First-principles data

Y2Ti2O7 [P21] by DFT-r2SCAN => maximum longitudinal piezoelectric constant e_33 1.53 C/m², maximum longitudinal piezoelectric coefficient d_33 5.5 pC/N, g_33,max 20.2 mV m/N, maximum shear-mode piezoelectric charge coefficient 5.6 pC/N, d_h 4.9 pC/N, maximum thickness-mode coupling k_t² for longitudinal bulk acoustic waves 2.8 %